DFT results

CaF₂ (calcium fluoride) (#189) / r2SCAN + spin-orbit coupling / SOC-induced valence-band spin splitting: 0.00 meV / spin-orbit-induced spin splitting in the conduction band: 0.00 meV
K₂Sr₂TeO₆ (#12) / r2SCAN + spin-orbit coupling / SOC-induced valence-band spin splitting: 0.00 meV / coefficient α of the SOC-induced valence-band spin splitting: 0.00 eV Å / spin-orbit-induced spin splitting in the conduction band: 0.00 meV / spin-splitting coefficient α for conduction electrons: 0.00 eV Å